NaAgTa2N4 (P1) by PET-OMAD-S (machine-learned potential) → unit cell volume 355.4 Å³, number of atoms in the cell 24
TiPd (P4/nmm) by revTPSS → volume of the unit cell (4 atoms) 61.70 Å³